Simulation summary

Co<sub>2</sub>TaB<sub>4</sub> (space group Immm), neutral interstitial O atom (O<sub>i</sub>), 35-atom cell
functional: PBEsol
largest shift of a host atom: 0.393 Å